formula  symmetry  functional  anisotropic Migdal–Eliashberg critical temperature Tc calculated with r²SCAN [K]  measured
ZrN  P63/mmc  anisotropic Eliashberg theory in r2SCAN  0.0  ZrN (NaCl type, Fm-3m): superconducting temperature = 10.7 K (3.5% vacancies)
GaZn4Cu3  P-6m2  anisotropic Eliashberg theory in r2SCAN  0.0  -
AuPt2Sr2  Immm  anisotropic Eliashberg theory in r2SCAN  0.0  -
Os12Sc2P7  P-6  anisotropic Eliashberg theory in r2SCAN  1.4  -